Computed values

Formula	Space group	Theory	Remark	Result
Al5N3As2	I4/mmm	DFT (PBEsol)	-	unit cell volume (20 atoms) 259.9 Å³
LiNi2IO6	R3	DFT (PBEsol)	-	unit cell volume (hexagonal axes, Z = 3) 308.5 Å³
NaNi2FeO6	Cmcm	DFT (r2SCAN)	-	conventional cell volume (40 atoms) 469.2 Å³
Ca2SnTiO6	Pmm2	rigid-ion Morse (force field)	doubtful	volume of the conventional unit cell 121.9 Å³; number of atoms in the cell 10
YNi	Cmcm	r2SCAN+rVV10	-	unit cell volume 159.0 Å³; number of formula units Z 4
CaGa3	Pm-3m	DFT (PBEsol)	-	volume of the unit cell (Z = 1) 77.03 Å³
Ti5WZn2	I4/mmm	rev-vdW-DF2	-	unit cell volume 252.6 Å³; number of formula units Z 2
rock salt CsF	Fm-3m	DFT (r2SCAN)	-	cell volume V (8 atoms) 217.1 Å³
Nb4CuAl	I422	hybrid DFT (HSE06)	-	unit-cell volume (Z = 2) 198.8 Å³
YNbGe	P4/nmm	DFT (r2SCAN)	-	unit-cell volume (6 atoms) 127.4 Å³
Y2PdZnAl4	Amm2	DFT (r2SCAN)	-	unit cell volume (Z = 2) 301.0 Å³
BeP2	P21/c	DFT (r2SCAN)	-	volume of the unit cell (24 atoms) 391.0 Å³
pyrochlore Lu2Ge2O7	Fd-3m	r2SCAN+rVV10	-	unit cell volume 938.4 Å³; number of formula units Z 8
K2CdBr2Cl2	C2/m	hybrid DFT (HSE06)	-	unit cell volume 439.5 Å³; number of formula units Z 2; volume per atom 31.40 Å³
ZrTiO4	Pmn21	SevenNet-0 (machine-learned potential)	-	cell volume (12 atoms) 234.9 Å³; volume per atom 19.58 Å³
LuScN2	C2/m	DFT (r2SCAN)	-	cell volume (24 atoms) 296.5 Å³
zinc blende GaN	F-43m	DFT-LDA	-	cell volume V (8 atoms) 89.80 Å³
NaRuPb2O6	R3	hybrid DFT (HSE06)	doubtful: it relaxed to a cell whose proportions differ from the given one's by over 8%	unit cell volume (hexagonal axes, 30 atoms) 421.1 Å³; volume per atom 14.04 Å³
Sc2HfSi	C2/m	DFT (r2SCAN)	-	unit cell volume 339.2 Å³; number of atoms in the cell 16
ZrPtS4	P2/m	SevenNet-l3i5+D3(BJ) (machine-learned potential)	-	unit cell volume (6 atoms) 116.2 Å³
LaTb3O6	R3	DFT (r2SCAN)	-	conventional cell volume (hexagonal axes, Z = 3) 461.7 Å³; volume per atom 15.39 Å³
Au6Ni5	Immm	DFT (PBEsol)	doubtful: it relaxed to a cell whose proportions differ from the given one's by over 8%	unit-cell volume 317.0 Å³; number of formula units Z 2
CrMn2Cu	Fm-3m	PET-OMat-S (machine-learned potential)	-	cell volume (16 atoms) 196.4 Å³
Ir4CuAl3	P4/mmm	optB86b-vdW	-	volume of the conventional unit cell 107.6 Å³; number of atoms in the cell 8